DFT (r2SCAN) run on Zr₂CN (P4/mmm, no. 123) finished: CIELAB lightness L* = 57, redness (a*) = 17, b* coordinate in CIELAB colour space = 0.00, C* = 17